First-principles data

According to r2SCAN meta-GGA, a (110) slab of orthorhombic Ca$_{5}$Ga$_{6}$O$_{14}$ [Cmc2$_{1}$] (slab: large) has an E$_{ads}$ of OH (this calculation's functional) of 0.96 eV.